First-principles data

Q: What does rVV10 give for Bi4Te3S3 [Pmn21]?
A: The unit cell volume is 650.9 Å³ and the number of atoms in the cell is 20.

Q: What does BEEF-vdW give for rhombohedral Sn₃TeSe₈ [No. 166]?
A: The unit cell volume (hexagonal axes, Z = 3) is 1096 Å³ and the volume per atom is 30.43 Å³.

Q: What does r²SCAN+U+rVV10 give for trigonal CsNiScBr₆ [No. 149]?
A: The unit cell volume is 317.2 Å³ and the number of atoms in the cell is 9.

Q: What does MACE-MPA-0 (machine-learned potential) give for orthorhombic Ti₄PtNiAl₆ [No. 44]?
A: The unit cell volume (24 atoms) is 364.8 Å³.

Task: estimate the DFT-LDA result for LiRhTiO4 [Imma].
Answer: unit cell volume (Z = 4) 280.6 Å³

Q: What does r2SCAN meta-GGA give for hexagonal YbAcBe₂Si₂ [No. 194]?
A: The unit cell volume (12 atoms) is 239.4 Å³ and the volume per atom is 19.95 Å³.

Q: What does TM give for cotunnite-type zirconia [No. 62]?
A: The unit cell volume (12 atoms) is 121.5 Å³.

Task: estimate the r2SCAN meta-GGA result for tetragonal HfW₂VO₈ [No. 115].
Answer: unit cell volume (12 atoms) 144.2 Å³

Q: What does r²SCAN+U give for monoclinic Sc₂MoO₆ [No. 13]?
A: The unit cell volume (36 atoms) is 389.9 Å³.

Task: estimate the r2SCAN meta-GGA result for orthorhombic CdPb₃S₃Se [No. 47].
Answer: unit cell volume 206.9 Å³ and number of formula units Z 1

Q: What does SevenNet-l3i5 (machine-learned potential) give for triclinic Na₄Li₄HfTiO₈ [No. 2]?
A: The unit cell volume (18 atoms) is 212.9 Å³ and the volume per atom is 11.83 Å³.

Q: What does DFT (PBE) give for chalcopyrite copper aluminum ditelluride?
A: The unit cell volume (Z = 4) is 449.1 Å³ and the volume per atom is 28.07 Å³.